Crystal, Space group, Method, Result
Cu2Mg, Fd-3m, rev-vdW-DF2, conventional cell volume 344.6 Å³; number of atoms in the cell 24
TiNbZn4, F-43m, DFT (PBEsol), conventional cell volume 345.7 Å³; number of formula units Z 4; volume per atom 14.40 Å³
CdAs2PbO6, R3, HSE06 hybrid DFT, "conventional cell volume (hexagonal axes, Z = 3) 510.8 Å³; volume per atom 17.03 Å³"
CdF6KY, P312, r2SCAN+D3(BJ)-ATM+SOC, conventional cell volume 161.5 Å³; number of atoms in the cell 9
LaNbO3, Pca21, r2SCAN meta-GGA, conventional cell volume 283.6 Å³; number of atoms in the cell 20; volume per atom 14.18 Å³
Ga5MgO8, F-43m, r2SCAN-L, conventional cell volume (Z = 4) 603.8 Å³
AlTa, Cmmm, r2SCAN meta-GGA, conventional cell volume 66.22 Å³; number of atoms in the cell 4
Mg3TiAg4, P4/mmm, SOGGA, conventional cell volume 138.4 Å³; number of formula units Z 1; volume per atom 17.30 Å³
Al3B5N4P4, Cm, optB88-vdW, conventional cell volume 387.1 Å³; number of atoms in the cell 32; volume per atom 12.10 Å³
Cd3HgSe3Te, P3m1, Stillinger-Weber (force field), conventional cell volume (8 atoms) 232.9 Å³; volume per atom 29.12 Å³
PtSi, P213, vdW-DF-cx, conventional cell volume (Z = 4) 120.4 Å³
HfH3, Pm-3n, r2SCAN meta-GGA, conventional cell volume 54.56 Å³; number of atoms in the cell 8; volume per atom 6.820 Å³
CuP2U, I4/mmm, r2SCAN meta-GGA, conventional cell volume 272.5 Å³; number of atoms in the cell 16
Re2Ti5Zn, P4/mmm, r2SCAN meta-GGA, conventional cell volume (8 atoms) 124.3 Å³; volume per atom 15.54 Å³
F5GeK, P212121, r2SCAN meta-GGA, conventional cell volume 396.5 Å³; number of formula units Z 4
AlO9V3, C2/c, r2SCAN meta-GGA, conventional cell volume 756.1 Å³; number of formula units Z 4; volume per atom 14.54 Å³